Computed values

crystal & symmetry & functional & result \\
\hline
NbV3O8 & Cmmm & MACE-MPA-0 (machine-learned potential) & unit cell volume 263.9 Å³; number of atoms in the cell 24 \\
monoclinic In$_{4}$Se$_{3}$S & #8 & PBE+D3(BJ) & unit cell volume (16 atoms) 457.2 Å³; volume per atom 28.57 Å³ \\
hexagonal ZrN & #187 & MACE-MPA-0 (machine-learned potential) & unit cell volume 24.83 Å³; number of atoms in the cell 2 \\
monoclinic ZrTaHfSi$_{6}$ & #3 & PET-OMAD-S (machine-learned potential) & unit cell volume 138.5 Å³; number of atoms in the cell 9; volume per atom 15.39 Å³ \\